## AgLaOS (space group P4/nmm, no. 129)
r2SCAN+rVV10 results
M_tot: 0.00 μB per formula unit

## Ge3MoP5 (space group P21/m, no. 11)
r2SCAN+rVV10 results
net magnetic moment: 0.00 μB per formula unit

## CaN2Si (space group I-42d, no. 122)
r2SCANh results
total magnetic moment per formula unit: 0.00 μB

## rhombohedral CdO3Ti
HSE06 hybrid DFT results
magnetic moment: 0.00 μB per formula unit